DFT results

La3Pt7Ag2 [C2/m], neutral Pt-on-Ag antisite, 36-atom cell, from the pure elements by r2SCAN → ΔEf -1.19 eV